Compound, Space group, Theory, Tuned share of exact exchange at short range [%], Spread of the Wannier function that it's tuned on [Å²]
K4SeSCO3, "P3m1, no. 156", an optimally tuned hybrid (PBE-based), 47.5, 4.03
AlCuTe2, "I-42d, no. 122", an optimally tuned hybrid (PBE-based), 25.9, 5.15
CuAl2PN4, I-42m, an optimally tuned hybrid (PBE-based), 24.6, 3.29
tetragonal scheelite VBiO4, "I41/a, no. 88", an optimally tuned hybrid (PBE-based), 18.0, 1.07